DFT results

With r²SCAN+rVV10, we obtain for AuBiSb (C2) a unit cell volume of 339.5 Å³ and a number of atoms in the cell of 12.
Calculations on α-molybdenum diboride (P6/mmm) with DFT (PBE) yield a cell volume V (3 atoms) of 26.45 Å³.
Calculations on Li2UMo2O10 (P-1) with r2SCAN meta-GGA yield a conventional cell volume (Z = 1) of 227.8 Å³.
Calculations on AgAuTe$_4$ (P2/c) with vdW-DF3-opt2 yield a unit cell volume of 333.5 Å³ and a number of formula units Z of 2.
With r2SCAN meta-GGA, we obtain for CdPbAs$_2$ (Ama2) a cell volume of 963.0 Å³, a number of atoms in the cell of 32 and a volume per atom of 30.10 Å³.
With DFT-LDA, we obtain for TiNiCuAl (F-43m) a cell volume of 198.4 Å³, a number of atoms in the cell of 16 and a volume per atom of 12.40 Å³.
Calculations on Cs$_2$LiCdF$_6$ (Fm$\bar{3}$m) with r2SCAN meta-GGA yield a volume of the unit cell (Z = 4) of 656.0 Å³.
Calculations on V$_2$WMn$_2$ (R$\bar{3}$m) with DFT (PBEsol) yield a volume of the unit cell (hexagonal axes, 15 atoms) of 185.4 Å³.